Calculated properties

* I$_{3}$KO$_{13}$V$_{2}$ in Ima2, #46: revPBE conventional cell volume 1391 Å³, number of atoms in the cell 76